Calculated properties

r2SCAN predicts that TaRe3Al4 (P4mm) has a cell volume (Z = 1) of 118.0 Å³ and a volume per atom of 14.75 Å³.

r2SCAN gives B3AsS2 (R3m) a cell volume (hexagonal axes, 18 atoms) of 256.1 Å³.

PBEsol gives BaRh4Sn6 (I-42m) a cell volume (22 atoms) of 474.6 Å³.

r2SCAN predicts that Sn5Ga2La5 (C2/m) has a cell volume (Z = 2) of 709.7 Å³ and a volume per atom of 29.57 Å³.

r2SCAN predicts that Sc4MgRu5 (P4/mmm) has a cell volume (Z = 1) of 160.5 Å³.

r2SCAN predicts that HfFe2N2 (P-3m1) has a cell volume (5 atoms) of 56.75 Å³.

r2SCAN predicts that Al2GaIn3Sb6 (Pmm2) has a cell volume of 385.1 Å³ and a number of atoms in the cell of 12.

optPBE-vdW gives NbTi2Ge2Si4 (C222) a cell volume of 274.0 Å³ and a number of atoms in the cell of 18.

r2SCAN gives Ta4NbMo (Amm2) a cell volume (12 atoms) of 211.3 Å³.

PBE gives Bi2SnS2Te2 (I-4m2) a cell volume of 427.1 Å³ and a number of atoms in the cell of 14.

PBEsol gives Rh2Al3 (P-3m1) a cell volume of 75.96 Å³ and a number of formula units Z of 1.

LAK predicts that BaBiN3 (Pm-3m) has a cell volume (Z = 1) of 87.03 Å³.